First-principles data

C40 TaGe₂ / PET-MAD-S 1.6 (machine-learned potential) / conventional cell volume: 143.3 Å³ / number of formula units Z: 3